At the SCAN0 level, Cd4 S1 Se2 Te1 [No. 121] shows a unit cell volume of 461.6 Å³ and a number of atoms in the cell of 16.

According to DFT-r2SCAN, Ca1 Ga1 N1 [No. 129] has a unit cell volume (6 atoms) of 95.22 Å³.

At the rVV10 level, S3 Se2 Ta2 Te3 W2 [No. 156] shows a unit cell volume of 274.4 Å³ and a number of formula units Z of 1.

According to vdW-DF-cx, Ga1 N1 O2 Zn2 [No. 36] has a unit cell volume (Z = 4) of 286.3 Å³ and a volume per atom of 11.93 Å³.